Calculated properties

formula & symmetry & method & result \\
\hline
rock-salt strontium monotelluride & Fm-3m & PBE & unit cell volume 302.4 Å³; number of atoms in the cell 8; volume per atom 37.81 Å³ \\
Ti2N2ClBr & Pmm2 & PBE+D3(BJ) & cell volume 103.7 Å³; number of formula units Z 1 \\